DFT results

With r²SCAN+rVV10, we obtain for SnAg2BaAs (I4mm) a density of 7.33 g/cm³.